First-principles data

Calculations on Sc$_2$S$_3$ in C2/m, #12 with TM yield a volume of the unit cell (Z = 4) of 417.1 Å³ and a volume per atom of 20.85 Å³.
With r²SCAN+rVV10, we obtain for CdAl in P4/nmm, #129 a unit cell volume of 223.1 Å³ and a number of atoms in the cell of 12.
With AM05, we obtain for CaNa$_2$SiSTe$_3$ in Cm, #8 a cell volume V of 449.9 Å³ and a number of atoms in the cell of 16.
With r²SCAN, we obtain for Sc$_3$HfCo$_8$ in R3m, #160 a volume of the conventional unit cell (hexagonal axes, 36 atoms) of 490.0 Å³.
Calculations on In$_2$ScGa$_3$N$_6$ in Cm, #8 with PBEsol yield a volume of the conventional unit cell of 314.8 Å³ and a number of formula units Z of 2.
Calculations on Sn$_2$HgO$_2$Cl$_2$ in C2/m, #12 with PBEsol yield a unit cell volume (14 atoms) of 297.8 Å³.
With PBEsol, we obtain for rock-salt LaN a conventional cell volume (Z = 4) of 144.7 Å³ and a volume per atom of 18.09 Å³.
With HSE06, we obtain for ordered Ba$_2$In$_{2.5}$Ga$_{0.5}$Si in Imm2, #44 a unit cell volume of 783.4 Å³ and a number of atoms in the cell of 24.
With r²SCAN, we obtain for CdTi$_2$O$_5$ in Cmcm, #63 a unit-cell volume of 397.8 Å³, a number of formula units Z of 4 and a volume per atom of 12.43 Å³.
Calculations on SnGeSeTe in P2$_1$/m, #11 with LDA yield a unit cell volume of 211.6 Å³ and a number of formula units Z of 2.
Calculations on Zr$_3$Co in Cmcm, #63 with PBE yield a unit-cell volume (Z = 4) of 317.3 Å³.
With r²SCAN, we obtain for Zn$_3$Ge$_5$Re$_4$O$_6$N$_{10}$ in R3m, #160 a unit cell volume (hexagonal axes, 84 atoms) of 884.5 Å³.